DFT results

## ZnPbTe<sub>2</sub> (No. 156)
r²SCAN+rVV10 results
cell volume (Z = 3): 379.8 Å³

## Be<sub>3</sub>Co<sub>4</sub>P (No. 1)
r2SCAN meta-GGA results
conventional cell volume: 74.48 Å³
number of formula units Z: 1

## SnSr<sub>2</sub>H<sub>8</sub> (No. 12)
r2SCAN meta-GGA results
unit cell volume (22 atoms): 322.6 Å³

## 211 MAX phase Nb<sub>2</sub>CAl
DFT (PBE) results
volume of the conventional unit cell (8 atoms): 118.2 Å³

## NbTi<sub>3</sub> (No. 63)
PET-OMAD-S (machine-learned potential) results
cell volume (Z = 4): 269.2 Å³
volume per atom: 16.83 Å³

## RhIrSr<sub>2</sub>Ba<sub>2</sub>O<sub>8</sub> (No. 38)
DFT (PBEsol) results
volume of the conventional unit cell (Z = 2): 398.5 Å³

## Cs<sub>20</sub>Li<sub>2</sub>Cu<sub>8</sub>GeNb<sub>8</sub>MoTe<sub>40</sub> (No. 5)
r2SCAN meta-GGA results
cell volume V: 6534 Å³
number of formula units Z: 2

## TiCa<sub>2</sub>S<sub>4</sub> (No. 65)
r2SCAN meta-GGA results
cell volume V (Z = 2): 335.4 Å³